## Nb4N5 (space group I4/m), +1.6% biaxial strain in the (001) plane
r²SCAN results
strain component in the direction normal to (001): -0.751 %

## K$_{2}$TlPdF$_{6}$ (space group C2/m)
r²SCAN results
magnitude of the Pd spin magnetic moment with spin-orbit coupling: 0.60 Bohr magnetons

## GaSn (space group Pmmn)
r²SCAN results
mean Bader atomic volume of gallium: 19.4 Å^3
mean Bader atomic volume of tin: 27.4 Å^3

## amorphous Si$_{4}$N$_{2}$O$_{5}$, H$_\text{N}$
HSE results
remark: this method missed its lab check in oxides; a learned potential made the glass; HSE06 spreads holes too much in silica
σ of the vertical level E − E$_{V}$ over sites, q = +2 → +1: 0.92 eV
σ of the vertical level E − E$_{V}$ over sites, q = +1 → 0: 0.64 eV